Calculated properties

With Boltzmann equation in r2SCAN+rVV10, we obtain for MnPo [F-43m] (temperature: 300) (remark: without scattering by spins) an average lattice thermal conductivity at 300 K (r2SCAN+rVV10) of 4.23 W m-1 K-1, a minimum over directions of the lattice thermal conductivity κl at 300 K from r2SCAN Boltzmann transport of 4.23 W m-1 K-1 and a κL anisotropy (max/min) at 300 K from the r²SCAN phonon BTE of 1.00. Calculations on K2ZnV2O7 [P-421m] (temperature: 300) with Boltzmann equation in r2SCAN+rVV10 yield an average lattice thermal conductivity at 300 K (r2SCAN+rVV10) of 1.04 W m-1 K-1, a minimum over directions of the lattice thermal conductivity κl at 300 K from r2SCAN Boltzmann transport of 0.67 W m-1 K-1, a κL anisotropy (max/min) at 300 K from the r²SCAN phonon BTE of 1.81, an average phonon broadening relative to mode frequency at 300 K from the BTE with the r2SCAN functional of 5.87 % and a Wigner coherence term as a fraction of the total lattice thermal conductivity at 300 K (r2SCAN, Boltzmann transport) of 37.81 %. Calculations on wurtzite BAs [P63mc] (temperature: 300) with Boltzmann equation in r2SCAN+rVV10 yield an average lattice thermal conductivity at 300 K (r2SCAN+rVV10) of 1064.90 W m-1 K-1, a minimum over directions of the lattice thermal conductivity κl at 300 K from r2SCAN Boltzmann transport of 872.95 W m-1 K-1, a κL anisotropy (max/min) at 300 K from the r²SCAN phonon BTE of 1.33, an average phonon broadening relative to mode frequency at 300 K from the BTE with the r2SCAN functional of 0.03 % and a Wigner coherence term as a fraction of the total lattice thermal conductivity at 300 K (r2SCAN, Boltzmann transport) of 0.00 %. In the lab, BAs (zincblende, F-43m) shows a thermal conductivity of 1260 W/(m K) (single crystal, 298 K, isotopically pure 10B, highest of many spots, time-domain thermoreflectance). With Boltzmann equation in r2SCAN+rVV10, we obtain for CuPd2O3 [Cccm] (temperature: 300) (remark: without scattering by spins) an average lattice thermal conductivity at 300 K (r2SCAN+rVV10) of 58.5 W m-1 K-1, a minimum over directions of the lattice thermal conductivity κl at 300 K from r2SCAN Boltzmann transport of 48.65 W m-1 K-1 and a κL anisotropy (max/min) at 300 K from the r²SCAN phonon BTE of 1.36.